Q: What does r2SCAN+rVV10 with HSE06 band edges give for a film of CaCrO4(101) [I4_1/amd] on Ga2O3(100) [C2/m]?
A: The valence band offset of the film with respect to the substrate is 0.17 eV and the conduction band offset of the film with respect to the substrate is -0.44 eV.

Task: estimate the r2SCAN+rVV10 with HSE06 band edges result for a film of BaSnO3(100) [Pm-3m] on CdS(100) [F-43m], coincidence cell 2.
Answer: valence band offset of the film with respect to the substrate -1.00 eV and conduction band offset of the film with respect to the substrate -0.527 eV

Task: estimate the r2SCAN+rVV10 with HSE06 band edges result for a film of CaF2(111) [Fm-3m] on YCuS2(001) [Pnma].
Answer: valence band offset of the film with respect to the substrate -3.70 eV and conduction band offset of the film with respect to the substrate 3.14 eV

Q: What does r2SCAN+rVV10 with HSE06 band edges give for a film of In4Sn3O12(01-1) [P-1] on HfO2(111) [Fm-3m]?
A: The valence band offset of the film with respect to the substrate is -0.56 eV and the conduction band offset of the film with respect to the substrate is -3.21 eV.

Q: What does r2SCAN+rVV10 with HSE06 band edges give for Cmce FeSi2(110) on Fm-3m PbSe(111)?
A: The valence band offset of the film with respect to the substrate is -0.24 eV.

Q: What does r2SCAN+rVV10 with HSE06 band edges give for a film of Ca2Ta2O7(110) [Fd-3m] on ZrO2(100) [P4_2/nmc], coincidence cell 2?
A: The valence band offset of the film with respect to the substrate is 1.27 eV and the conduction band offset of the film with respect to the substrate is -0.712 eV.

Task: estimate the r2SCAN+rVV10 with HSE06 band edges result for R-3 MgTiO3(10-14) on R-3c NdAlO3(11-20) (remark: 4f levels left out).
Answer: valence band offset of the film with respect to the substrate -0.87 eV and conduction band offset of the film with respect to the substrate -1.28 eV

Q: What does r2SCAN+rVV10 with HSE06 band edges give for a film of SiGe(110) [F-43m] on Sr2Nb2O7(010) [Cmc2_1]?
A: The valence band offset of the film with respect to the substrate is 3.71 eV and the conduction band offset of the film with respect to the substrate is 0.667 eV.

Task: estimate the r2SCAN+rVV10 with HSE06 band edges result for R-3m KErS2(10-14) on P-42m AgIn5Se8(001) (remark: 4f levels left out).
Answer: valence band offset of the film with respect to the substrate 0.22 eV and conduction band offset of the film with respect to the substrate 2.23 eV

Q: What does r2SCAN+rVV10 with HSE06 band edges give for a film of Ba4Sb2O(001) [I4/mmm] on C(100) [Fd-3m], coincidence cell 2?
A: The valence band offset of the film with respect to the substrate is 2.26 eV and the conduction band offset of the film with respect to the substrate is -2.08 eV.

Q: What does r2SCAN+rVV10 with HSE06 band edges give for a film of Dy2O3(110) [Ia-3] on NaN3(01-12) [R-3m] (remark: 4f levels left out)?
A: The valence band offset of the film with respect to the substrate is 0.05 eV and the conduction band offset of the film with respect to the substrate is 0.31 eV.

Q: What does r2SCAN+rVV10 with HSE06 band edges give for a film of HfSiO4(101) [I4_1/amd] on Li3Sb(110) [Fm-3m]?
A: The valence band offset of the film with respect to the substrate is -5.11 eV and the conduction band offset of the film with respect to the substrate is 1.16 eV.

Task: estimate the HSE06 result for a film of CuInTe2(001) [I-42d] on CdSnAs2(100) [I-42d], coincidence cell 2 (remark: not checked against measurements).
Answer: valence band offset of the film with respect to the substrate 0.55 eV and conduction band offset of the film with respect to the substrate 1.20 eV

Task: estimate the r2SCAN+rVV10 with HSE06 band edges result for a film of HfS2(0001) [P-3m1] on Si3N4(0001) [P6_3/m].
Answer: valence band offset of the film with respect to the substrate -0.58 eV and conduction band offset of the film with respect to the substrate -4.52 eV

Task: estimate the r2SCAN+rVV10 with HSE06 band edges result for a film of HgCdO2(11-1) [C2/m] on InTaO4(11-1) [P2/c].
Answer: valence band offset of the film with respect to the substrate 0.96 eV and conduction band offset of the film with respect to the substrate -2.54 eV

Q: What does r2SCAN+rVV10 with HSE06 band edges give for a film of HfSiO4(101) [I4_1/amd] on K2O(110) [Fm-3m]?
A: The valence band offset of the film with respect to the substrate is -1.57 eV and the conduction band offset of the film with respect to the substrate is 2.51 eV.

Q: What does r2SCAN+rVV10 with HSE06 band edges give for P63/mmc MoS2(0001) on Cmc21 Al4CO4(010)?
A: The valence band offset of the film with respect to the substrate is 2.75 eV and the conduction band offset of the film with respect to the substrate is -1.01 eV.

Task: estimate the r2SCAN+rVV10 with HSE06 band edges result for F-43m AlP(110) on R-3m Ba3V2O8(01-15).
Answer: valence band offset of the film with respect to the substrate 3.20 eV and conduction band offset of the film with respect to the substrate 0.13 eV

Task: estimate the r2SCAN+rVV10 with HSE06 band edges result for P-4m2 AlInP2(100) [zincblende (110)] on Fm-3m MgO(100).
Answer: valence band offset of the film with respect to the substrate 2.75 eV and conduction band offset of the film with respect to the substrate -1.75 eV

Task: estimate the r2SCAN+rVV10 with HSE06 band edges result for a film of Cu2WS4(001) [I-42m] on ZnSe(110) [F-43m], coincidence cell 2.
Answer: valence band offset of the film with respect to the substrate -0.463 eV and conduction band offset of the film with respect to the substrate -0.503 eV

Q: What does r2SCAN+rVV10 with HSE06 band edges give for a film of Xe(111) [Fm-3m] on InGaZnO4(11-20) [R3m]?
A: The valence band offset of the film with respect to the substrate is -1.36 eV and the conduction band offset of the film with respect to the substrate is 2.62 eV.

Q: What does r2SCAN+rVV10 with HSE06 band edges give for a film of BeO(10-10) [P6_3mc] on PdF4(010) [Fdd2]?
A: The valence band offset of the film with respect to the substrate is 0.42 eV and the conduction band offset of the film with respect to the substrate is 7.06 eV.

Task: estimate the r2SCAN+rVV10 with HSE06 band edges result for a film of GeSb2Te4(0001) [R-3m] on BiOF(001) [P4/nmm].
Answer: valence band offset of the film with respect to the substrate 2.67 eV and conduction band offset of the film with respect to the substrate -1.31 eV

Task: estimate the r2SCAN+rVV10 with HSE06 band edges result for a film of NbFeSb(110) [F-43m] on Ag2SeO4(011) [Fddd].
Answer: valence band offset of the film with respect to the substrate 1.09 eV and conduction band offset of the film with respect to the substrate 0.311 eV

Q: What does r2SCAN+rVV10 with HSE06 band edges give for Pnma GeSe(001) on P-4m2 Ga2AsP(100) [zincblende (110)]?
A: The valence band offset of the film with respect to the substrate is 0.08 eV and the conduction band offset of the film with respect to the substrate is -0.34 eV.

Task: estimate the r2SCAN+rVV10 with HSE06 band edges result for I41/a BaMoO4(001) on C2/m Al2O3(100).
Answer: valence band offset of the film with respect to the substrate -1.05 eV and conduction band offset of the film with respect to the substrate -2.16 eV

Q: What does r2SCAN+rVV10 with HSE06 band edges give for a film of InGa3N4(010) [Cm] [wurtzite (11-20)] on TiO2(112) [I4_1/amd]?
A: The valence band offset of the film with respect to the substrate is 1.42 eV and the conduction band offset of the film with respect to the substrate is 0.0184 eV.

Q: What does r2SCAN+rVV10 with HSE06 band edges give for a film of ScAlN2(100) [Pmc2_1] [wurtzite (11-20)] on HfS3(001) [P2_1/m]?
A: The valence band offset of the film with respect to the substrate is 1.33 eV and the conduction band offset of the film with respect to the substrate is 3.60 eV.

Q: What does r2SCAN+rVV10 with HSE06 band edges give for a film of SrTiO3(110) [Pm-3m] on MgSiN2(100) [Pna2_1]?
A: The valence band offset of the film with respect to the substrate is -1.40 eV and the conduction band offset of the film with respect to the substrate is -3.65 eV.

Q: What does r2SCAN+rVV10 with dielectric-dependent hybrid r2SCAN band edges give for I-42d CuAlSe2(110) on I-42d ZnGeAs2(110) (remark: not checked against measurements)?
A: The valence band offset of the film with respect to the substrate is -0.81 eV and the conduction band offset of the film with respect to the substrate is 0.78 eV.

Q: What does r2SCAN+rVV10 with HSE06 band edges give for I4/mmm Ba2SnO4(001) on P-3m1 La2O2S(0001)?
A: The valence band offset of the film with respect to the substrate is -0.35 eV and the conduction band offset of the film with respect to the substrate is -0.01 eV.

Task: estimate the r2SCAN+rVV10 with HSE06 band edges result for a film of YCuO2(10-10) [P6_3/mmc] on Ca3AsN(110) [Pnma].
Answer: valence band offset of the film with respect to the substrate -2.28 eV and conduction band offset of the film with respect to the substrate 0.02 eV